Calculated properties

compound & space group & functional & result \\
\hline
FeCo4Ge & C2/m & GGA-PBEsol & volume of the unit cell 130.4 Å³; number of formula units Z 2; volume per atom 10.87 Å³ \\
Mg₂Pd₅GeSi₂ & #127 & r²SCAN & volume of the unit cell 313.6 Å³; number of formula units Z 2 \\
rock-salt tantalum mononitride & - & B3LYP & volume of the unit cell 86.88 Å³; number of formula units Z 4 \\
Cu3Al & Pmmn & SevenNet-0 (machine-learned potential) & volume of the unit cell 99.31 Å³; number of atoms in the cell 8 \\